Lu2AgGa3 (#156); r²SCAN; cell volume V (6 atoms) 118.3 Å³; volume per atom 19.71 Å³
MgSi10C10 (R3m); HSE06; cell volume V (hexagonal axes, Z = 3) 662.1 Å³